Calculated properties

Ba3FeRhO6 (space group R-3c), at 600 K
functional: r2SCAN+U
force from third-order IFCs as % of that from second-order IFCs at classical thermal displacements: 22
percentage of the inverse lifetime of heat-carrying phonons due to four-phonon collisions: 9
percentage contribution of tunneling to thermal conductivity: 21

rhombohedral indium telluride (In7Te10) (space group R32, no. 155), T = 300 K
functional: r2SCAN+rVV10
force from third-order IFCs as % of that from second-order IFCs at classical thermal displacements: 20
percentage of the inverse lifetime of heat-carrying phonons due to four-phonon collisions: 24
percentage contribution of tunneling to thermal conductivity: 16

rhombohedral Co2MgSbO6 (space group R3, no. 146), T = 600 K
functional: r2SCAN+U
force from third-order IFCs as % of that from second-order IFCs at classical thermal displacements: 19
percentage of the inverse lifetime of heat-carrying phonons due to four-phonon collisions: 8
percentage contribution of tunneling to thermal conductivity: 6

monoclinic gadolinium lutetium sulfide (GdLu3S6) (space group P21/m, no. 11), T = 300 K
functional: r²SCAN
force from third-order IFCs as % of that from second-order IFCs at classical thermal displacements: 16
percentage of the inverse lifetime of heat-carrying phonons due to four-phonon collisions: 5
percentage contribution of tunneling to thermal conductivity: 6

tetragonal Bi2DyO4Br (space group P4/mmm, no. 123), T = 300 K
functional: r²SCAN
force from third-order IFCs as % of that from second-order IFCs at classical thermal displacements: 15
percentage of the inverse lifetime of heat-carrying phonons due to four-phonon collisions: 10
percentage contribution of tunneling to thermal conductivity: 3

AlGeTe (space group R-3m), at 600 K
functional: r2SCAN+rVV10
force from third-order IFCs as % of that from second-order IFCs at classical thermal displacements: 23
percentage of the inverse lifetime of heat-carrying phonons due to four-phonon collisions: 20
percentage contribution of tunneling to thermal conductivity: 1

monoclinic yttrium tin selenide (Y2SnSe4) (space group C2/m, no. 12), T = 300 K
functional: r2SCAN+rVV10
force from third-order IFCs as % of that from second-order IFCs at classical thermal displacements: 21
percentage of the inverse lifetime of heat-carrying phonons due to four-phonon collisions: 13
percentage contribution of tunneling to thermal conductivity: 17

Ba2La2CoTe2O12 (space group R-3), at 600 K
functional: r2SCAN+U
force from third-order IFCs as % of that from second-order IFCs at classical thermal displacements: 21
percentage of the inverse lifetime of heat-carrying phonons due to four-phonon collisions: 15
percentage contribution of tunneling to thermal conductivity: 30

monoclinic manganese chromium vanadium selenide (MnCrVSe4) (space group Cm, no. 8), T = 300 K
functional: r²SCAN
force from third-order IFCs as % of that from second-order IFCs at classical thermal displacements: 19
percentage of the inverse lifetime of heat-carrying phonons due to four-phonon collisions: 5
percentage contribution of tunneling to thermal conductivity: 4

CaBi2Te4 (space group R-3m), at 300 K
functional: r2SCAN+rVV10
force from third-order IFCs as % of that from second-order IFCs at classical thermal displacements: 22
percentage of the inverse lifetime of heat-carrying phonons due to four-phonon collisions: 9
percentage contribution of tunneling to thermal conductivity: 5

tetragonal calcium molybdenum oxide (CaMoO4) (space group I41/amd, no. 141), T = 300 K
functional: r²SCAN
force from third-order IFCs as % of that from second-order IFCs at classical thermal displacements: 14
percentage of the inverse lifetime of heat-carrying phonons due to four-phonon collisions: 19
percentage contribution of tunneling to thermal conductivity: 16

orthorhombic AlBa3S4Cl (space group Pnma, no. 62), T = 300 K
functional: r2SCAN+rVV10
force from third-order IFCs as % of that from second-order IFCs at classical thermal displacements: 19
percentage of the inverse lifetime of heat-carrying phonons due to four-phonon collisions: 9
percentage contribution of tunneling to thermal conductivity: 22

triclinic SrCaFeP2O8 (space group P-1, no. 2), T = 300 K
functional: r2SCAN+U
force from third-order IFCs as % of that from second-order IFCs at classical thermal displacements: 14
percentage of the inverse lifetime of heat-carrying phonons due to four-phonon collisions: 10
percentage contribution of tunneling to thermal conductivity: 19

sulphotsumoite (Bi3Te2S), T = 300 K
functional: r2SCAN+rVV10
force from third-order IFCs as % of that from second-order IFCs at classical thermal displacements: 21
percentage of the inverse lifetime of heat-carrying phonons due to four-phonon collisions: 14
percentage contribution of tunneling to thermal conductivity: 11

tetragonal GaAgS2, T = 300 K
functional: r²SCAN
force from third-order IFCs as % of that from second-order IFCs at classical thermal displacements: 22
percentage of the inverse lifetime of heat-carrying phonons due to four-phonon collisions: 33
percentage contribution of tunneling to thermal conductivity: 12

orthorhombic TiSrSi2O7 (space group Cmcm, no. 63), T = 300 K
functional: r²SCAN
force from third-order IFCs as % of that from second-order IFCs at classical thermal displacements: 14
percentage of the inverse lifetime of heat-carrying phonons due to four-phonon collisions: 17
percentage contribution of tunneling to thermal conductivity: 13

orthorhombic Mg4Se3S (space group Pmn21, no. 31), T = 300 K
functional: r2SCAN+rVV10
force from third-order IFCs as % of that from second-order IFCs at classical thermal displacements: 21
percentage of the inverse lifetime of heat-carrying phonons due to four-phonon collisions: 12
percentage contribution of tunneling to thermal conductivity: 1

rhombohedral gadolinium yttrium oxide (Gd3YO6) (space group R-3, no. 148), T = 600 K
functional: r²SCAN
force from third-order IFCs as % of that from second-order IFCs at classical thermal displacements: 20
percentage of the inverse lifetime of heat-carrying phonons due to four-phonon collisions: 6
percentage contribution of tunneling to thermal conductivity: 11

tetragonal zirconium platinum gallium antimonide (Zr2Pt2GaSb) (space group I-42d, no. 122), T = 300 K
functional: r²SCAN
force from third-order IFCs as % of that from second-order IFCs at classical thermal displacements: 14
percentage of the inverse lifetime of heat-carrying phonons due to four-phonon collisions: 4
percentage contribution of tunneling to thermal conductivity: 3

orthorhombic lanthanum yttrium sulfide (LaYS3) (space group Pnma, no. 62), T = 300 K
functional: r²SCAN
force from third-order IFCs as % of that from second-order IFCs at classical thermal displacements: 15
percentage of the inverse lifetime of heat-carrying phonons due to four-phonon collisions: 5
percentage contribution of tunneling to thermal conductivity: 8

monoclinic YbO2H2Cl (space group P21/m, no. 11), T = 300 K
functional: r2SCAN+rVV10
force from third-order IFCs as % of that from second-order IFCs at classical thermal displacements: 18
percentage of the inverse lifetime of heat-carrying phonons due to four-phonon collisions: 9
percentage contribution of tunneling to thermal conductivity: 6

Ba5Nb4O15 (space group P-3m1), at 300 K
functional: r²SCAN
force from third-order IFCs as % of that from second-order IFCs at classical thermal displacements: 15
percentage of the inverse lifetime of heat-carrying phonons due to four-phonon collisions: 9
percentage contribution of tunneling to thermal conductivity: 20

monoclinic AlTeO3F (space group P21/c, no. 14), T = 600 K
functional: r²SCAN
force from third-order IFCs as % of that from second-order IFCs at classical thermal displacements: 19
percentage of the inverse lifetime of heat-carrying phonons due to four-phonon collisions: 7
percentage contribution of tunneling to thermal conductivity: 15

MnIrS3 (space group R-3), at 600 K
functional: r²SCAN
force from third-order IFCs as % of that from second-order IFCs at classical thermal displacements: 22
percentage of the inverse lifetime of heat-carrying phonons due to four-phonon collisions: 7
percentage contribution of tunneling to thermal conductivity: 6

tetragonal platinum aluminum chromium oxide (PtAlCrO6) (space group P42nm, no. 102), T = 300 K
functional: r²SCAN
force from third-order IFCs as % of that from second-order IFCs at classical thermal displacements: 12
percentage of the inverse lifetime of heat-carrying phonons due to four-phonon collisions: 2
percentage contribution of tunneling to thermal conductivity: 1

trigonal CsFeS2O8 (space group P-3, no. 147), T = 300 K
functional: r2SCAN+U
force from third-order IFCs as % of that from second-order IFCs at classical thermal displacements: 14

Zn2FeAl3O8 (space group R-3m), at 600 K
functional: r2SCAN+U
force from third-order IFCs as % of that from second-order IFCs at classical thermal displacements: 18
percentage of the inverse lifetime of heat-carrying phonons due to four-phonon collisions: 6
percentage contribution of tunneling to thermal conductivity: 7

GaMoO4 (space group I41md), at 600 K
functional: r2SCAN+U
force from third-order IFCs as % of that from second-order IFCs at classical thermal displacements: 19
percentage of the inverse lifetime of heat-carrying phonons due to four-phonon collisions: 8
percentage contribution of tunneling to thermal conductivity: 14

vacancy-ordered double perovskite Cs2SnCl6 (space group Fm-3m), at 300 K
functional: r2SCAN+rVV10
force from third-order IFCs as % of that from second-order IFCs at classical thermal displacements: 23
percentage of the inverse lifetime of heat-carrying phonons due to four-phonon collisions: 15
percentage contribution of tunneling to thermal conductivity: 13

nalipoite (Li2NaPO4), T = 600 K
functional: r²SCAN
force from third-order IFCs as % of that from second-order IFCs at classical thermal displacements: 21
percentage of the inverse lifetime of heat-carrying phonons due to four-phonon collisions: 26
percentage contribution of tunneling to thermal conductivity: 34

SrCuF4 (space group I4/mcm), at 300 K
functional: r²SCAN
force from third-order IFCs as % of that from second-order IFCs at classical thermal displacements: 21
percentage of the inverse lifetime of heat-carrying phonons due to four-phonon collisions: 16
percentage contribution of tunneling to thermal conductivity: 9

cinnabar (HgS) (space group P3221, no. 154), T = 300 K
functional: r2SCAN+rVV10
force from third-order IFCs as % of that from second-order IFCs at classical thermal displacements: 20
percentage of the inverse lifetime of heat-carrying phonons due to four-phonon collisions: 21
percentage contribution of tunneling to thermal conductivity: 7